Ni₂TeO₆ in No. 136 / r2SCAN+U / field gradient Vzz (Ni): -2.24 ×10²¹ V/m² / field gradient's asymmetry (Ni): 0.21 / quadrupole coupling size (Ni): 8.77 MHz / highest NQR line (Ni): 4.42 MHz / field gradient Vzz (Te): -5.91 ×10²¹ V/m² / field gradient's asymmetry (Te): 0.43